{"formula": "orthorhombic Li2La2PdPt3O8", "sg": "Pmm2", "xc": "HSE06", "computed smallest valence-to-conduction band separation at the same k-point [eV]": 1.32}
{"formula": "rhombohedral AgMgF3", "sg": "R-3c", "xc": "r2SCAN+rVV10", "net spin moment [μB/atom]": 0.00}
{"formula": "orthorhombic Y2CoRuZn", "sg": "Imm2", "xc": "r2SCAN + spin-orbit coupling", "μ_orb of Co (spins ∥ a) [μB]": 0.082, "m_orb(Co) for M ∥ b [μB]": 0.081}
{"formula": "tetragonal Mn2ZrS4", "sg": "P4_122", "xc": "r2SCAN", "mean Bader effective charge Q_B of Mn [e]": 1.27, "mean Bader effective charge Q_B of Zr [e]": 2.23, "mean Bader effective charge Q_B of S [e]": -1.19}
{"formula": "trigonal Y2RhZn6", "sg": "P-3m1", "xc": "HSE06", "remark": "doubtful: it includes the strain energy of another functional's geometry", "formation energy per atom [eV atom⁻¹]": -0.44}
{"formula": "Y2Pd3Al9", "sg": "C2/c", "xc": "r2SCAN", "density of electronic states at ε_F [per eV per atom]": 0.44}
{"formula": "hexagonal NdAgPb", "sg": "P6_3mc", "xc": "r2SCAN", "interband part of Im ε(ω) at a photon energy of 3 eV": 17, "interband part of Im ε(ω) at a photon energy of 5 eV": 7.0}
{"formula": "triclinic Cu2FeV3(PO4)6", "sg": "P1", "xc": "r2SCAN+U", "density of electronic states at ε_F [per eV per atom]": 0.26}
{"formula": "VNb2S3Se3", "sg": "P3m1", "xc": "rev-vdW-DF2", "electronic DOS in a window of about ±0.2 eV centered on the Fermi energy [states/eV per atom]": 0.609, "spin polarization around the Fermi energy [%]": 1.74, "largest local spin magnetic moment μ_spin [μB]": 0.784}
{"formula": "YTaB4", "sg": "P6/mmm", "xc": "r2SCAN", "Drude plasma frequency in the a direction [eV]": 5.1, "c-axis plasma frequency [eV]": 3.7}
{"formula": "monoclinic HgZnAs2P2", "sg": "P2_1/c", "xc": "r2SCAN", "formation energy per atom [eV atom⁻¹]": -0.14}
{"formula": "BaCuCoF6", "sg": "C2", "xc": "HSE06", "high-frequency dielectric constant ε_∞": 2.20, "optical refractive index": 1.48, "double refraction": 0.034, "sub-bandgap reflectance": 0.038, "electronic polarizability [Å³ per formula unit]": 9.57}